First-principles data

A (01-12) slab of Li2PtAl2 in P-3m1 was studied in r2SCAN meta-GGA, where its surface energy σ equals 0.40 J/m2.